Simulation summary

With DFT-r2SCAN, we obtain for Ni3B12S8 (R-3m, #166) a bulk elastic modulus of 118 GPa.